| Crystal | Symmetry | Functional | Result |
|---|---|---|---|
| AuHf2 | I4/mmm | GGA-PBEsol | cell volume (Z = 2) 118.7 Å³; volume per atom 19.79 Å³ |
| SiGe | R-3m | GGA-PBEsol | cell volume (hexagonal axes) 512.2 Å³; number of formula units Z 12; volume per atom 21.34 Å³ |
| In3Sr2Ba | P4/mmm | r²SCAN+SOC | cell volume 210.5 Å³; number of atoms in the cell 6; volume per atom 35.08 Å³ |
| NiPt5Co4 | P2/m | GGA-PBEsol | cell volume (Z = 1) 129.0 Å³ |